Calculated properties

compound, space group, method, calculated bandgap energy [eV]
AgNbO2F2, Pc, HSE06, 4.03
Rb4Ga4Sn19, P-43n, r2SCAN+rVV10, 0.83